Simulation summary

| Crystal | Theory | Remark | Density [g/cm³] |
|---|---|---|---|
| a-B12Cr5Fe37Ni36Si10 | DFT (r2SCAN) | a learned potential made the glass; some cells are partly ordered | 7.47 |